PBEsol+DMFT run on γ′-Ni4N, +2.4% biaxial strain parallel to (001) finished: long-time d-shell moment in the paramagnet (maximum over sites) = 0.821 μB, maximum instantaneous local moment of a d shell = 1.077 μB
PBEsol+DMFT run on Sc2NbB6 (P6/mmm) finished: long-time d-shell moment in the paramagnet (maximum over sites) = 0.089 μB, maximum instantaneous local moment of a d shell = 1.672 μB, QP mass enhancement = 1.021